At the r²SCAN, harmonic level, CaCu5 in P6/mmm, #191 (element: Ca) shows a ratio of the frequencies just above and just below the lowest phonon gap in r2SCAN (1 for a gapless spectrum) of 1, a zero-point vibrational energy (ZPVE) from the r2SCAN meta-GGA of 29.4 meV/atom, an entropy of lattice vibrations at 298 K at the r2SCAN level of 204.6 J/(mol K), a Ca phonon band center from r2SCAN of 168 cm⁻¹, a ⟨F⟩_Ca (r²SCAN) of 73 N/m and an RMS displacement of Ca along one axis at 0 K (r2SCAN) of 0.0533 Å. At the r²SCAN, harmonic level, AgBaIn4 in Cmcm, #63 (element: In) shows a ratio of the frequencies just above and just below the lowest phonon gap in r2SCAN (1 for a gapless spectrum) of 1, a zero-point vibrational energy (ZPVE) from the r2SCAN meta-GGA of 15.5 meV/atom, an entropy of lattice vibrations at 298 K at the r2SCAN level of 302.4 J/(mol K), an In phonon band center from r2SCAN of 80 cm⁻¹ and a ⟨F⟩_In (r²SCAN) of 51 N/m. According to r²SCAN+rVV10, harmonic, tetradymite-type Sb2SeTe2 in R-3m, #166 (element: Sb) has a ratio of the frequencies just above and just below the lowest phonon gap in r2SCAN (1 for a gapless spectrum) of 1, a zero-point vibrational energy (ZPVE) from the r2SCAN meta-GGA of 17.6 meV/atom, an entropy of lattice vibrations at 298 K at the r2SCAN level of 235.0 J/(mol K), a Sb phonon band center from r2SCAN of 92 cm⁻¹, a ⟨F⟩_Sb (r²SCAN) of 74 N/m and an RMS displacement of Sb along one axis at 0 K (r2SCAN) of 0.0439 Å. At the r²SCAN, harmonic level, Nb2NiSi2 in Immm shows a ratio of the frequencies just above and just below the lowest phonon gap in r2SCAN (1 for a gapless spectrum) of 1.2, a zero-point vibrational energy (ZPVE) from the r2SCAN meta-GGA of 50.1 meV/atom and an entropy of lattice vibrations at 298 K at the r2SCAN level of 114.0 J/(mol K). According to r²SCAN, harmonic, MgO2 (magnesium peroxide) in Pnnm, #58 has a ratio of the frequencies just above and just below the lowest phonon gap in r2SCAN (1 for a gapless spectrum) of 1.49, a zero-point vibrational energy (ZPVE) from the r2SCAN meta-GGA of 78.3 meV/atom and an entropy of lattice vibrations at 298 K at the r2SCAN level of 42.9 J/(mol K). At the r²SCAN, harmonic level, HfSiV in I4/mmm, #139 shows a ratio of the frequencies just above and just below the lowest phonon gap in r2SCAN (1 for a gapless spectrum) of 1.13, a zero-point vibrational energy (ZPVE) from the r2SCAN meta-GGA of 44.4 meV/atom, an entropy of lattice vibrations at 298 K at the r2SCAN level of 78.0 J/(mol K) and a harmonic ρc_v(298 K) from r2SCAN of 2.296 MJ/(m³·K). According to r²SCAN, harmonic, CuNaS3Ti in Pnma, #62 has a ratio of the frequencies just above and just below the lowest phonon gap in r2SCAN (1 for a gapless spectrum) of 1, a zero-point vibrational energy (ZPVE) from the r2SCAN meta-GGA of 37.3 meV/atom and an entropy of lattice vibrations at 298 K at the r2SCAN level of 179.4 J/(mol K). According to r²SCAN, harmonic, CeCmO4 in P4/mmm, #123 has a ratio of the frequencies just above and just below the lowest phonon gap in r2SCAN (1 for a gapless spectrum) of 1, a zero-point vibrational energy (ZPVE) from the r2SCAN meta-GGA of 54.1 meV/atom and an entropy of lattice vibrations at 298 K at the r2SCAN level of 2.72 k_B per atom. As measured, TiC (Fm-3m) has a standard entropy of 24.2 J/(mol K) (298 K). According to r²SCAN, harmonic, B1 titanium carbide (TiC) has a ratio of the frequencies just above and just below the lowest phonon gap in r2SCAN (1 for a gapless spectrum) of 1.1, a zero-point vibrational energy (ZPVE) from the r2SCAN meta-GGA of 83.7 meV/atom, an entropy of lattice vibrations at 298 K at the r2SCAN level of 24.6 J/(mol K) and a harmonic ρc_v(298 K) from r2SCAN of 2.78 MJ/(m³·K). At the r²SCAN, harmonic level, AcAsS in P21/m, #11 shows a ratio of the frequencies just above and just below the lowest phonon gap in r2SCAN (1 for a gapless spectrum) of 1.12, a zero-point vibrational energy (ZPVE) from the r2SCAN meta-GGA of 28.1 meV/atom and an entropy of lattice vibrations at 298 K at the r2SCAN level of 109.5 J/(mol K). At the r²SCAN, harmonic level, Cu18Sc17AlO36 in P-3m1 (element: Al) shows a ratio of the frequencies just above and just below the lowest phonon gap in r2SCAN (1 for a gapless spectrum) of 1.08, a zero-point vibrational energy (ZPVE) from the r2SCAN meta-GGA of 62.9 meV/atom, an entropy of lattice vibrations at 298 K at the r2SCAN level of 1541 J/(mol K), an Al phonon band center from r2SCAN of 366 cm⁻¹, a ⟨F⟩_Al (r²SCAN) of 236 N/m and an RMS displacement of Al along one axis at 0 K (r2SCAN) of 0.045 Å. According to r²SCAN, harmonic, Ge5Pt3Y2 in Ibam, #72 (element: Y) has a ratio of the frequencies just above and just below the lowest phonon gap in r2SCAN (1 for a gapless spectrum) of 1.08, a zero-point vibrational energy (ZPVE) from the r2SCAN meta-GGA of 26.1 meV/atom, an entropy of lattice vibrations at 298 K at the r2SCAN level of 384 J/(mol K), an Y phonon band center from r2SCAN of 111 cm⁻¹ and a ⟨F⟩_Y (r²SCAN) of 70 N/m. According to r²SCAN, harmonic, AuCdGe8O42Si3Tb11 in P-3m1, #164 (element: Ge) has a ratio of the frequencies just above and just below the lowest phonon gap in r2SCAN (1 for a gapless spectrum) of 1, a zero-point vibrational energy (ZPVE) from the r2SCAN meta-GGA of 72.1 meV/atom, an entropy of lattice vibrations at 298 K at the r2SCAN level of 1175 J/(mol K), a Ge phonon band center from r2SCAN of 274 cm⁻¹, a ⟨F⟩_Ge (r²SCAN) of 381 N/m and an RMS displacement of Ge along one axis at 0 K (r2SCAN) of 0.0319 Å. According to r²SCAN+rVV10, harmonic, Sc2SbTe in R-3m (element: Te) has a ratio of the frequencies just above and just below the lowest phonon gap in r2SCAN (1 for a gapless spectrum) of 1.1, a zero-point vibrational energy (ZPVE) from the r2SCAN meta-GGA of 26.8 meV/atom, an entropy of lattice vibrations at 298 K at the r2SCAN level of 148.0 J/(mol K), a Te phonon band center from r2SCAN of 108 cm⁻¹, a ⟨F⟩_Te (r²SCAN) of 100 N/m and an RMS displacement of Te along one axis at 0 K (r2SCAN) of 0.0376 Å. According to r²SCAN, harmonic, alpha-zirconium monosilicide (ZrSi) in Pnma, #62 has a ratio of the frequencies just above and just below the lowest phonon gap in r2SCAN (1 for a gapless spectrum) of 1.34, a zero-point vibrational energy (ZPVE) from the r2SCAN meta-GGA of 47.0 meV/atom and an entropy of lattice vibrations at 298 K at the r2SCAN level of 47.2 J/(mol K). According to r²SCAN, harmonic, Cl4H2SZn4 in Cmc21, #36 has a ratio of the frequencies just above and just below the lowest phonon gap in r2SCAN (1 for a gapless spectrum) of 1.28, a zero-point vibrational energy (ZPVE) from the r2SCAN meta-GGA of 61.7 meV/atom and an entropy of lattice vibrations at 298 K at the r2SCAN level of 334 J/(mol K).